Computed values

## Rb4OTe in Cmcm
r²SCAN+rVV10 results
electrons per atom (filled shells, Te 5p): 5.3
band centre from the valence band top (filled shells, Te 5p): -1.29 eV

## Zr2Pd2GaBi in I-42d
r2SCAN results
electrons per atom (filled shells, Zr 4d): 2.9
band centre from the valence band top (filled shells, Zr 4d): -2.07 eV
electrons per atom (filled shells, Pd 4d): 9.1
band centre from the valence band top (filled shells, Pd 4d): -3.90 eV
electrons per atom (filled shells, Ga 4s): 1.2
band centre from the valence band top (filled shells, Ga 4s): -6.13 eV

## Pb3MgTa2O9 in P-3m1
r2SCAN results
electrons per atom (filled shells, O 2p): 5.0
band centre from the valence band top (filled shells, O 2p): -2.25 eV

## Co6GeB2 in Immm
r2SCAN results
electrons per atom (filled shells, B 2p): 2.8
band centre from the Fermi level (filled shells, B 2p): -5.36 eV

## TiVGaC (titanium vanadium gallium carbide) in P-3m1
r2SCAN results
electrons per atom (filled shells, Ti 3d): 2.8
band centre from the Fermi level (filled shells, Ti 3d): -2.41 eV
electrons per atom (filled shells, V 3d): 3.9
band centre from the Fermi level (filled shells, V 3d): -2.51 eV
electrons per atom (filled shells, Ga 4s): 1.2
band centre from the Fermi level (filled shells, Ga 4s): -6.20 eV

## Bi3SnSe6 in P21/m
r²SCAN+rVV10 results
electrons per atom (filled shells, Bi 6s): 2.0
band centre from the Fermi level (filled shells, Bi 6s): -10.43 eV
electrons per atom (filled shells, Bi 6p): 2.3
electrons per atom (filled shells, Sn 5s): 1.6
band centre from the Fermi level (filled shells, Sn 5s): -6.27 eV
electrons per atom (filled shells, Sn 5p): 1.9

## LiCrV(PO4)2(OH)2 in P1
r²SCAN+U results
electrons per atom (filled shells, P 3p): 1.0
band centre from the valence band top (filled shells, P 3p): -6.09 eV
electrons per atom (filled shells, O 2p): 5.0
band centre from the valence band top (filled shells, O 2p): -3.89 eV

## Na2Po5 in C2/m
r²SCAN+rVV10 results
electrons per atom (filled shells, Po 6p): 4.3
band centre from the Fermi level (filled shells, Po 6p): -2.30 eV

## C8H12CdN8O4 in P21/c
r²SCAN+rVV10 results
electrons per atom (filled shells, N 2p): 3.3
band centre from the valence band top (filled shells, N 2p): -4.19 eV
electrons per atom (filled shells, H 1s): 0.5
band centre from the valence band top (filled shells, H 1s): -6.70 eV

## Ag3Au2In intermetallic in C2/c
r2SCAN results
electrons per atom (filled shells, In 5p): 2.5
band centre from the Fermi level (filled shells, In 5p): -3.60 eV

## Zn3BeSe4 (zinc beryllium selenide) in I-42m
r2SCAN results
electrons per atom (filled shells, Zn 3d): 10
band centre from the valence band top (filled shells, Zn 3d): -6.39 eV
electrons per atom (filled shells, Se 4p): 5.0
band centre from the valence band top (filled shells, Se 4p): -2.55 eV

## Rb3Y2CrSe6 in C2/m
r²SCAN+rVV10 results
electrons per atom (filled shells, Rb 4p): 6.0
band centre from the valence band top (filled shells, Rb 4p): -10.87 eV
electrons per atom (filled shells, Y 4d): 1.7
electrons per atom (filled shells, Cr 3d): 4.6
band centre from the valence band top (filled shells, Cr 3d): -1.76 eV
electrons per atom (filled shells, Se 4p): 4.9

## BiFe2InO6 (bismuth iron indium oxide) in R3
r²SCAN+U results
electrons per atom (filled shells, Bi 6s): 1.8
band centre from the valence band top (filled shells, Bi 6s): -8.42 eV
electrons per atom (filled shells, Bi 6p): 1.3
band centre from the valence band top (filled shells, Bi 6p): -4.12 eV
electrons per atom (filled shells, Fe 3d): 5.7
band centre from the valence band top (filled shells, Fe 3d): -5.97 eV

## Hf4TaZn3 intermetallic in P4/mmm
r2SCAN results
electrons per atom (filled shells, Hf 5d): 3.4
band centre from the Fermi level (filled shells, Hf 5d): -1.89 eV
electrons per atom (filled shells, Ta 5d): 4.0
band centre from the Fermi level (filled shells, Ta 5d): -1.65 eV
electrons per atom (filled shells, Zn 3d): 9.9
band centre from the Fermi level (filled shells, Zn 3d): -7.36 eV

## Ir2Te3 (iridium telluride) in R-3c
r2SCAN results
electrons per atom (filled shells, Ir 5d): 7.9
band centre from the Fermi level (filled shells, Ir 5d): -3.25 eV
electrons per atom (filled shells, Te 5s): 1.8
band centre from the Fermi level (filled shells, Te 5s): -12.48 eV
electrons per atom (filled shells, Te 5p): 4.1
band centre from the Fermi level (filled shells, Te 5p): -4.34 eV

## CoGaCrO4 (cobalt gallium chromium oxide) in P4122
r²SCAN+U results
electrons per atom (filled shells, Cr 3d): 4.1
band centre from the valence band top (filled shells, Cr 3d): -2.05 eV
electrons per atom (filled shells, O 2p): 5.1
band centre from the valence band top (filled shells, O 2p): -3.57 eV